* Sc2CrMoN5 (P-1): r2SCAN meta-GGA density 5.01 g/cm³, energy above competing phases 130 meV/atom, cohesive energy 5.76 eV/atom
* ScTi4S8 (R-3m, rhombohedral): r2SCAN meta-GGA plasma frequency 3.11 eV, rms Fermi velocity 3.94 ×10⁵ m/s, resistivity times mean free path 21.2 ×10⁻¹⁶ Ω m², lowest plasma frequency 1.81 eV, highest plasma frequency 3.59 eV, resistivity times mean free path along best axis 15.9 ×10⁻¹⁶ Ω m²
* W2MoSe4Te2 (P3m1), +1.5% biaxial strain in the (0001) plane: TASK computed smallest direct gap 0.783 eV
* NdNi4Al (Cmmm): r2SCAN meta-GGA formation energy -0.44 eV/atom
* Cr2Mn4Ga3C3 (C2/c, monoclinic): r2SCAN meta-GGA formation energy -0.16 eV/atom
* CaZn10In (Pmmm, orthorhombic): r2SCAN meta-GGA absorption of a small sphere in water (400 to 700 nm) 8.8 μm²/μm³, absorption of a small sphere in water (700 to 1350 nm) 2.4 μm²/μm³
* K3Al2As3 (P21/m, monoclinic), Se at the As position, 2e site at (0.67, 0.25, 0.26), most favorable growth conditions for the defect: r2SCAN+rVV10 with HSE06 band edges formation energy with Fermi level at valence band top (charge +1) -0.57 eV, formation energy with Fermi level at valence band top (charge -1) 2.72 eV
* RaCeCuS3 (Cmcm, orthorhombic): r2SCAN+rVV10 band centre from the valence band top (filled shells, S 3p) -3.76 eV
* CrFe6Ge (P4/mmm): r2SCAN meta-GGA field gradient Vzz (Cr) 0.09 ×10²¹ V/m², field gradient's asymmetry (Cr) 0.00, quadrupole coupling size (Cr) 0.331 MHz, highest NQR line (Cr) 0.165 MHz, field gradient Vzz (Ge) 0.38 ×10²¹ V/m², field gradient's asymmetry (Ge) 0.00
* Sc5Cu4Al (P4/mmm, tetragonal): PET-OMat-S (machine-learned potential) formation energy -0.31 eV/atom
* CsTl(SO4)2 (P-3, trigonal): r2SCAN meta-GGA highest phonon frequency 1252 cm-1, mean phonon frequency 447 cm-1, Debye temperature of the mean phonon frequency 858 K, widest phonon gap 341 cm-1, zero point energy 83.2 meV/atom, isochoric specific heat at 298 K 0.385 J/(g K)
* SrPd (Pnma): r2SCAN meta-GGA colour CIELAB (L*) 72, colour CIELAB (a*) 2, colour CIELAB (b*) 3, colour CIELAB (C*) 4
* La4Si2O7Se3 (I41/amd, tetragonal), interstitial H atom: r2SCAN with HSE06 band edges transition level above valence band (+1/-1) 1.96 eV, transition level below conduction band (+1/-1) 1.37 eV
* Ge(SeO3)2 (Pa-3, cubic), S at the O position, growth conditions most conducive to defect formation: r2SCAN with HSE06 band edges (remark: further charges may be stable) formation energy with Fermi level at valence band top (charge +3) -0.35 eV, formation energy with Fermi level at valence band top (charge +2) 0.67 eV, formation energy with Fermi level at valence band top (charge +1) 1.96 eV, formation energy with Fermi level at valence band top (charge 0) 3.29 eV, formation energy with Fermi level at valence band top (charge -1) 7.95 eV, formation energy with Fermi level at valence band top (charge -2) 12.78 eV
* stannite Ag2CdSnSe4: r2SCAN + spin-orbit coupling (remark: The undoped crystal's own electrons and holes change the coefficient by 10 μV/K or more up to 10¹⁸ per cm³ at 300 K, up to 10¹⁹ at 600 K and up to 10²⁰ at 900 K, and the second set's often at heavier doping and lower temperature too. Those values, of which some even have their sign reversed, hang on the gap, and on giving electrons and holes the same relaxation time. r2SCAN usually makes a gap too narrow. HSE06 gives these bands a gap of 0.65 eV) undoped Seebeck coefficient (a, 300 K) -195 μV/K, undoped Seebeck coefficient (a, 600 K) -106 μV/K, undoped Seebeck coefficient (a, 900 K) -76 μV/K, undoped Seebeck coefficient (c, 300 K) -193 μV/K, undoped Seebeck coefficient (c, 600 K) -113 μV/K, undoped Seebeck coefficient (c, 900 K) -92 μV/K
* CePm2SmN4 (P2/m, monoclinic): r2SCAN meta-GGA formation energy -1.71 eV/atom
* Hf5Ti (Imm2): r2SCAN meta-GGA computed band gap with spin-orbit coupling 0.00 eV
* C14H14O2S2 (C2/c, monoclinic): r2SCAN+rVV10 electrons per atom (filled shells, C 2p) 2.8, band centre from the valence band top (filled shells, C 2p) -5.43 eV, electrons per atom (filled shells, H 1s) 0.7, band centre from the valence band top (filled shells, H 1s) -5.85 eV, electrons per atom (filled shells, O 2p) 4.2, band centre from the valence band top (filled shells, O 2p) -6.11 eV
* ordered Li2Sn0.5Si0.5S3 (Cm, monoclinic): r2SCAN meta-GGA (remark: doubtful) mean electron effective mass 0.43 m_e
* Ag2MnSnS4 (Pmn21, orthorhombic): r2SCAN meta-GGA mean phonon frequency (Ag) 67 cm-1, mean phonon frequency (Mn) 156 cm-1, mean phonon frequency (Sn) 141 cm-1, mean phonon frequency (S) 241 cm-1
* ordered HfVGe0.5Si0.5 (P4mm, tetragonal): r2SCAN meta-GGA plasma frequency 3.76 eV, rms Fermi velocity 4.90 ×10⁵ m/s, resistivity times mean free path 17.4 ×10⁻¹⁶ Ω m², lowest plasma frequency 2.78 eV, highest plasma frequency 4.17 eV, resistivity times mean free path along best axis 14.4 ×10⁻¹⁶ Ω m²
* NaLiYCl5 (C2/c, monoclinic): r2SCAN+rVV10 shifted to the HSE06 gap refractive index at 589 nm (along c) 1.67, refractive index at 589 nm (along b) 1.69, refractive index at 589 nm (perpendicular to the bc plane) 1.70
* Li2CdGeO4 (Pmn21), at 600 K: r2SCAN meta-GGA median free path (heat carriers) 24 nm, median speed (heat carriers) 2.4 km/s, median lifetime (heat carriers) 8.1 ps
* C2H8I3N (Pccn, orthorhombic): r2SCAN+rVV10 mean Bader charge (C) 0.24 e, mean Bader charge (H) 0.17 e, mean Bader charge (N) -1.10 e, mean Bader charge (I) -0.25 e
* K2AgBi (Cmcm, orthorhombic): r2SCAN and r2SCAN+rVV10 static dielectric constant 11.6
* Ca2Pt2Ga3Ge (Cm, monoclinic): r2SCAN meta-GGA interband ε2 (3 eV) 11, interband ε2 (5 eV) 7.8
* ordered RbHg0.5Cd0.5F3 (Fm-3m, cubic): r2SCAN meta-GGA field gradient Vzz (Rb) 0.00 ×10²¹ V/m², field gradient Vzz (Hg) 0.00 ×10²¹ V/m², field gradient Vzz (Cd) 0.00 ×10²¹ V/m², field gradient Vzz (F) 9.52 ×10²¹ V/m², field gradient's asymmetry (F) 0.00
* Cs3KRb2O6 (Imm2, orthorhombic), (001)-plane biaxial strain: +2.4%: SevenNet-l3i5 (machine-learned potential) energy relative to the unstrained cell 4.185 meV/atom, mean in-plane stress, positive in tension 1.058 GPa
* Y3Mg2RhIr2Sn (Amm2, orthorhombic): r2SCAN meta-GGA (remark: metallic, and in good metals electrons carry most of the heat) bulk over shear modulus 2.85, longitudinal sound speed 4.28 km/s, transverse sound speed 2.09 km/s, mean sound speed 2.35 km/s, Debye temperature 254 K, minimum lattice thermal conductivity 0.62 W/(m K)
* cotunnite-type ThS2: DFT-LDA formation energy -2.11 eV/atom; vs lab value: formation enthalpy = -626.3 kJ/mol (298 K)
* RaTiS3 (P63/mmc, hexagonal): r2SCAN with spin-orbit coupling inversion energy by r2SCAN (negative if inverted) 0.08 eV
* Hf3Ir5 (Cmmm, orthorhombic): r2SCAN meta-GGA plasma frequency 3.70 eV, rms Fermi velocity 4.42 ×10⁵ m/s, resistivity times mean free path 17.1 ×10⁻¹⁶ Ω m², lowest plasma frequency 3.52 eV, highest plasma frequency 4.01 eV, resistivity times mean free path along best axis 14.6 ×10⁻¹⁶ Ω m²